First-principles data

Calculations on ScGaO3(001) surface (C2/c, #15) (outermost layer 3 O, subsurface Ga, from the bulk band edges) with DFT-HSE06 yield a surface ionization energy of 7.63 eV. Calculations on Cu2MgSnTe4(001) surface (I-42m, #121) (outermost layer half a plane of Cu, subsurface 2 Te, from the bulk band edges) with DFT-HSE06 yield a surface ionization energy of 5.11 eV. Calculations on Rb2Pt3US6(010) surface (Fmmm, #69) (outermost layer half a plane of Rb, subsurface Rb, from the bulk band edges) with DFT-HSE06 yield a surface ionization energy of 3.92 eV. Calculations on Ba7Fe(BO3)6(100) surface (P-1, #2) (outermost layer Ba, subsurface 2 O, from the bulk band edges) with DFT-HSE06 yield a surface ionization energy of 4.70 eV. Calculations on bismuth orthophosphate(010) surface (P21/m, #11) (outermost layer O, subsurface BiPO2, from the bulk band edges) with DFT-HSE06 yield a surface ionization energy of 8.36 eV. With DFT-r2SCAN, we obtain for the (10-11) surface of KLaFe(CN)6 (P-31c) (ending in half a plane of FeN2 over K, from the bulk band edges) a surface ionization energy of 5.86 eV. With r2SCAN+U, we obtain for dimolybdenum trioxide(0001) surface (R-3c, #167) a surface ionization energy of 4.65 eV. With DFT-r2SCAN, we obtain for the (111) surface of La3Si6N11 (P4bm) (ending in 2 N over 2 Si, from the bulk band edges) a surface ionization energy of 5.84 eV.